Computed values

Compound & Symmetry & Method & Result \\
\hline
Bi8CrSb3S16Br4 & C2/m & r2SCAN+rVV10 & volume of the unit cell 1545 Å³; number of atoms in the cell 64 \\
CaSrF4 & R-3m & PW91 & volume of the conventional unit cell (hexagonal axes) 274.6 Å³; number of atoms in the cell 18 \\